r2SCAN shifted to the HSE06 gap gives monoclinic Rb₂Sr₂UO₆ (space group C2/m) a long-wavelength limit of the optical refractive index n∞ of 1.75, an optical dielectric constant of 3.06, a refractive index at 589 nm of 1.78, a Δn (long-wavelength limit) of 0.074, a birefringence at a wavelength of 589 nm of 0.081 and a νd of 35. r2SCAN+U shifted to the HSE06 gap predicts that trigonal SrUVO₆ (space group P312) has a long-wavelength limit of the optical refractive index n∞ of 2.10, an optical dielectric constant of 4.41, a refractive index at 589 nm of 2.19, a Δn (long-wavelength limit) of 0.266, a birefringence at a wavelength of 589 nm of 0.325 and a photon energy hν at the 1 per micron onset of direct absorption of 2.70 eV.